{"compound": "PdTa5Hf2", "space_group": "P4/mmm, No. 123", "method": "r2SCAN", "formation enthalpy [eV per atom]": -0.17}